DFT results

Calculations on electrons in Bi2S6O21 [P-1] with r²SCAN with spin–orbit coupling (remark: The electrons are so heavy that they may hop rather than move in bands, which the calculation assumes) yield a Seebeck coefficient at 900 K (doping 1e+18 per cm³) of -738 μV/K, a Seebeck coefficient at 900 K (doping 1e+19 per cm³) of -540 μV/K, a Seebeck coefficient at 900 K (doping 1e+20 per cm³) of -340 μV/K and a Seebeck coefficient at 900 K (doping 1e+21 per cm³) of -132 μV/K.